| Crystal | Symmetry | Case | Method | Remark | Result |
|---|---|---|---|---|---|
| Pd₃Au | No. 139 | (100) plane strained biaxially by -2.25% | EAM (force field) | - | lowest zone-centre optic mode frequency (negative when imaginary) 107.9 cm-1 |
| Pb₃Hg₂SeTe₄ | No. 166 | - | DFT (LDA) | - | lowest zone-centre optic mode frequency (negative when imaginary) -28.20 cm-1 |
| Cu2GeS3 | Imm2 | - | hybrid DFT (HSE06) | - | lowest zone-centre optic mode frequency (negative when imaginary) 68.98 cm-1 |
| YGa | Cmcm | - | DFT-PBEsol | - | lowest zone-centre optic mode frequency (negative when imaginary) 98.38 cm-1 |
| CoPS | No. 31 | [100] axis strained uniaxially by +2% | DFT-PBEsol | - | lowest zone-centre optic mode frequency (negative when imaginary) 195.9 cm-1 |
| hexagonal Na₃Sb | No. 194 | under 4 GPa pressure | DFT-PBEsol | - | lowest zone-centre optic mode frequency (negative when imaginary) 51.67 cm-1 |
| Li2CdGeSe2Te2 | Fmm2 | +2% biaxial strain in the (010) plane, other dimensions held | DFT-PBEsol | - | lowest zone-centre optic mode frequency (negative when imaginary) 40.39 cm-1 |
| RbBeAs | P63/mmc | - | DFT-PBEsol | - | lowest zone-centre optic mode frequency (negative when imaginary) 56.92 cm-1 |
| PdRhIn₂ | No. 225 | - | DFT (LDA) | - | lowest zone-centre optic mode frequency (negative when imaginary) 110.4 cm-1 |
| ordered Mg₀.₄Cd₀.₄Hg₀.₂Se₀.₂Te₀.₈ | No. 8 | (010) plane strained biaxially by -1% | PET-MAD-S 1.6+D3(BJ) (machine-learned potential) | - | lowest zone-centre optic mode frequency (negative when imaginary) 23.13 cm-1 |
| AuPS₂ | No. 8 | under uniaxial strain of +2.4% in the [001] direction, other dimensions fixed | rVV10 | - | lowest zone-centre optic mode frequency (negative when imaginary) 82.71 cm-1 |
| LaPbSbO₆ | No. 149 | under 10 GPa pressure | DFT (r2SCAN) | - | lowest zone-centre optic mode frequency (negative when imaginary) 53.75 cm-1; mean electronic dielectric constant ε_∞ 4.074; long-wavelength refractive index n_∞ averaged over polarisation directions 2.018; refractive index difference n_e − n_o -0.142 |
| Ti₂Rh₂BiAs | No. 115 | - | r²SCAN+D3(BJ) | - | lowest zone-centre optic mode frequency (negative when imaginary) 96.57 cm-1 |
| CoTe | No. 194 | in the CrTe lattice | DFT (r2SCAN) | - | lowest zone-centre optic mode frequency (negative when imaginary) -85.64 cm-1 |
| Ba₂AlAsO₆ | No. 225 | - | DFT (r2SCAN) | - | lowest zone-centre optic mode frequency (negative when imaginary) 155.1 cm-1 |
| NiGe | No. 129 | (110) plane strained biaxially by -3% | rVV10 | - | lowest zone-centre optic mode frequency (negative when imaginary) 99.72 cm-1 |
| Sr₂Ca₂Zn₂P₂BiSb | No. 8 | - | DFT-PBEsol | - | lowest zone-centre optic mode frequency (negative when imaginary) 38.91 cm-1 |
| Rb₂AuAs | No. 63 | - | hybrid DFT (HSE06) | - | lowest zone-centre optic mode frequency (negative when imaginary) 38.22 cm-1 |
| VRuO4 | Cmmm | - | hybrid DFT (HSE06) | doubtful: the cells may be in different spin or electronic states, so their differences needn't come from the stated change | lowest zone-centre optic mode frequency (negative when imaginary) -315.6 cm-1 |
| ordered Na₂AgP₀.₅Sb₀.₅ | No. 38 | - | DFT (r2SCAN) | - | lowest zone-centre optic mode frequency (negative when imaginary) 59.37 cm-1 |
| SrLuAuS₃ | No. 63 | - | MACE-MPA-0 (machine-learned potential) | - | lowest zone-centre optic mode frequency (negative when imaginary) 13.69 cm-1 |
| La₂Al₃LuO₉ | No. 156 | - | SevenNet-0 (machine-learned potential) | - | lowest zone-centre optic mode frequency (negative when imaginary) -258.3 cm-1 |
| CaF2-type PtAl₂ | - | - | DFT-PBEsol | - | lowest zone-centre optic mode frequency (negative when imaginary) 238.9 cm-1 |
| CoSb2-type IrN₂ | - | [010] axis strained uniaxially by +2.4% | DFT (r2SCAN) | - | lowest zone-centre optic mode frequency (negative when imaginary) 172.5 cm-1 |